Formula & Symmetry & Theory & Result \\
\hline
SrZn$_2$N$_2$ & P$\bar{3}$m1 & HSEsol & volume of the conventional unit cell 65.20 Å³; number of formula units Z 1; volume per atom 13.04 Å³ \\
Y2Sc3GaN6 & C2/m & PET-OMAD-S+D3(BJ) (machine-learned potential) & cell volume V 280.1 Å³; number of formula units Z 2; volume per atom 11.67 Å³ \\